Calculations on Li2SrNbF8 [I-4, no. 82] with HSE yield a largest absolute integrated magnetization in any Nb atomic sphere of 0.56 μB.